Computed values

r2SCAN with HSE06's shift predicts that a-Si37Te36Ge27 (remark: a learned potential made the glass) has a refractive index at 1550 nm of 4.092.

r2SCAN with HSE06's shift predicts that amorphous Si28Sb14Ge12Se46 (remark: a learned potential made the glass) has a refractive index at 1550 nm of 2.927.

r2SCAN with HSE06's shift gives a-Se79Si21 (remark: a learned potential made the glass) a refractive index at 1550 nm of 2.257.

r2SCAN with HSE06's shift gives amorphous As9S50Se41 (remark: a learned potential made the glass) a refractive index at 1550 nm of 2.301.

r2SCAN with HSE06's shift predicts that amorphous Sb22Ge8Te70 (remark: a learned potential made the glass) has a refractive index at 1550 nm of 4.935.

r2SCAN with HSE06's shift gives a-Te66Ge19Sn15 (remark: a learned potential made the glass) a refractive index at 1550 nm of 4.731.

r2SCAN with HSE06's shift gives amorphous Ge32Se63S5 (remark: a learned potential made the glass) a refractive index at 1550 nm of 2.400.

r2SCAN with HSE06's shift gives amorphous Ge15Si15Te57Se13 (remark: a learned potential made the glass) a refractive index at 1550 nm of 3.280.

r2SCAN with HSE06's shift predicts that a-Se44As22Te19Ge15 (remark: a learned potential made the glass) has a refractive index at 1550 nm of 2.965.

r2SCAN with HSE06's shift gives a-Te87Ge13 (remark: a learned potential made the glass) a refractive index at 1550 nm of 4.818.

r2SCAN with HSE06's shift gives a-Se64Te22Ga14 (remark: a learned potential made the glass) a refractive index at 1550 nm of 3.551.

r2SCAN with HSE06's shift predicts that a-Ge47Se40Te13 (remark: a learned potential made the glass) has a refractive index at 1550 nm of 3.782.

r2SCAN with HSE06's shift gives a-Se74Ge21In5 (remark: a learned potential made the glass) a refractive index at 1550 nm of 2.520.

r2SCAN with HSE06's shift predicts that a-As37Ge29Se28S6 (remark: a learned potential made the glass) has a refractive index at 1550 nm of 3.460.

r2SCAN with HSE06's shift gives a-As0.1Te0.9 a refractive index at 1550 nm of 4.922.

r2SCAN with HSE06's shift gives a-As45Se34Ge21 (remark: a learned potential made the glass) a refractive index at 1550 nm of 3.312.

r2SCAN with HSE06's shift predicts that a-Se89In11 (remark: a learned potential made the glass) has a refractive index at 1550 nm of 2.799.

r2SCAN with HSE06's shift gives a-Sb34Se25Te23Ge18 (remark: a learned potential made the glass) a refractive index at 1550 nm of 4.559.

r2SCAN with HSE06's shift gives amorphous Sb49Se51 (remark: a learned potential made the glass) a refractive index at 1550 nm of 3.846.

r2SCAN with HSE06's shift predicts that a-Te47Ge32Se21 (remark: a learned potential made the glass) has a refractive index at 1550 nm of 3.758.

r2SCAN with HSE06's shift predicts that a-Ge45Se37Sb18 (remark: a learned potential made the glass) has a refractive index at 1550 nm of 4.286.

r2SCAN with HSE06's shift predicts that a-Te63Si32Se5 (remark: a learned potential made the glass) has a refractive index at 1550 nm of 2.962.